First-principles data

With r2SCAN+rVV10, we obtain for Pb3GeBr6Cl2 (C2/m, No. 12) an E_hull of 68 meV per atom, an atomisation energy per atom of 3.05 eV per atom, a density of 5.19 g cm⁻³ and a ΔEf with SOC of -0.902 eV per atom.